Simulation summary

Crystal  Space group  Method  Result
rhombohedral MgSc2Te4  R-3m  optB88-vdW  volume of the unit cell (hexagonal axes) 616.9 Å³; number of formula units Z 3
Cu3Au-type PtCu3  -  MEAM (force field)  volume of the unit cell 50.87 Å³; number of formula units Z 1; volume per atom 12.72 Å³